{"formula": "Sc3SeBr7", "sg": "P3m1", "xc": "r²SCAN+rVV10", "mean Bader basin volume (Sc) [Å³]": 10.4, "mean Bader basin volume (Se) [Å³]": 34.8, "mean Bader basin volume (Br) [Å³]": 35.6}
{"formula": "CaMg4Ge3", "sg": "P4/mmm", "xc": "r2SCAN", "mean Bader basin volume (Ca) [Å³]": 16.0, "mean Bader basin volume (Mg) [Å³]": 7.1, "mean Bader basin volume (Ge) [Å³]": 43.5}
{"formula": "AlPoBr", "sg": "P21/c", "xc": "r²SCAN+rVV10", "mean Bader basin volume (Al) [Å³]": 9.0, "mean Bader basin volume (Po) [Å³]": 49.9, "mean Bader basin volume (Br) [Å³]": 42.2}
{"formula": "LuMnF7", "sg": "P21/m", "xc": "r²SCAN+U", "mean Bader basin volume (Lu) [Å³]": 11.3, "mean Bader basin volume (Mn) [Å³]": 6.2, "mean Bader basin volume (F) [Å³]": 14.0}